First-principles data

## C12H14N2O3S (space group P-1)
HSE06 results
computed band-gap energy: 3.33 eV

## Zr2TiS3H3Br3 (space group Cm)
mTASK results
computed band-gap energy: 2.24 eV